compound, symmetry, theory, result
BaZnSiO4, P63, r2SCAN+rVV10, unit-cell volume 616.6 Å³; number of atoms in the cell 42
CrCu2SiSe4, Pmn21, PET-OMat-S (machine-learned potential), unit-cell volume (Z = 2) 352.0 Å³; volume per atom 22.00 Å³
EuZn2SiGe, Cmcm, DFT (PBEsol), unit-cell volume 363.0 Å³; number of atoms in the cell 20
ScLuAl2O6, I-42m, DFT-LDA, unit-cell volume (20 atoms) 185.0 Å³
ZrCeGe2O8, I-4m2, r2SCAN meta-GGA, unit-cell volume (24 atoms) 303.4 Å³; volume per atom 12.64 Å³
CdZnSe2, R3m, DFT (PBE), unit-cell volume (hexagonal axes) 318.7 Å³; number of formula units Z 3
ZnNa2Se2, P21/c, DFT (PBE), unit-cell volume (Z = 4) 497.0 Å³
NbTi, P21/m, r2SCAN meta-GGA, unit-cell volume (24 atoms) 421.9 Å³
MgCd2F6, P-31m, r2SCAN meta-GGA, unit-cell volume 118.1 Å³; number of atoms in the cell 9
GeO2, Fm-3m, PBEsol+D3(BJ), unit-cell volume 107.1 Å³; number of formula units Z 4
SnZn4S5, R-3m, vdW-DF-C09, unit-cell volume (hexagonal axes) 528.4 Å³; number of formula units Z 3; volume per atom 17.61 Å³
Mo4W3Ta, Immm, DFT (PBEsol), unit-cell volume (16 atoms) 251.6 Å³
SrInAs, P-6m2, DFT (PBEsol), unit-cell volume 83.59 Å³; number of atoms in the cell 3
GaBNP, P-6m2, DFT-LDA, unit-cell volume (4 atoms) 60.45 Å³; volume per atom 15.11 Å³
TaLuCa2O6, P21/c, r2SCAN meta-GGA, unit-cell volume 255.8 Å³; number of formula units Z 2
Bi2La4Te, I-42d, r2SCAN+rVV10, unit-cell volume (28 atoms) 927.9 Å³
Ni16MnMg3La4, P-43m, r2SCAN meta-GGA, unit-cell volume 352.8 Å³; number of formula units Z 1; volume per atom 14.70 Å³
AgHf, P4/nmm, DFT (PBEsol), unit-cell volume 74.96 Å³; number of formula units Z 2; volume per atom 18.74 Å³
Zn5AuCu2, I4/mmm, MACE-MPA-0 (machine-learned potential), unit-cell volume (Z = 2) 227.3 Å³; volume per atom 14.21 Å³
NiCoC2, Amm2, MACE-MPA-0 (machine-learned potential), unit-cell volume 62.43 Å³; number of atoms in the cell 8
Pt4FeZr, F-43m, GAM, unit-cell volume (24 atoms) 412.9 Å³; volume per atom 17.20 Å³
NiCuAu, Cmcm, r2SCAN meta-GGA, unit-cell volume (12 atoms) 158.0 Å³
SrCaZr2O6, Imm2, rigid-ion Morse (force field), unit-cell volume 272.6 Å³; number of atoms in the cell 20; volume per atom 13.63 Å³
Y2Ni4IrGa3, P-4m2, r2SCAN meta-GGA, unit-cell volume (Z = 1) 158.4 Å³; volume per atom 15.84 Å³
Os2MnZr3, P4/mmm, r2SCAN meta-GGA, unit-cell volume 107.2 Å³; number of atoms in the cell 6; volume per atom 17.87 Å³
CdMg5SSe2Te3, Cm, PET-OMAD-S (machine-learned potential), unit-cell volume (Z = 2) 700.6 Å³; volume per atom 29.19 Å³
AlTbSi2O7, P21/c, r2SCAN+rVV10, unit-cell volume (44 atoms) 470.8 Å³
PbGeBi2, R3m, rev-vdW-DF2, unit-cell volume (hexagonal axes) 412.6 Å³; number of atoms in the cell 12; volume per atom 34.38 Å³
TaAg3Se4, P-43m, DFT (PBEsol), unit-cell volume 227.8 Å³; number of formula units Z 1
Ca2LaInN, P4/mmm, MS0, unit-cell volume (Z = 1) 126.2 Å³
Sn2GeSi, Pmm2, PET-MAD-S 1.6 (machine-learned potential), unit-cell volume 112.0 Å³; number of formula units Z 1
Ga3OsU, Pnma, r2SCAN meta-GGA, unit-cell volume 377.2 Å³; number of formula units Z 4; volume per atom 18.86 Å³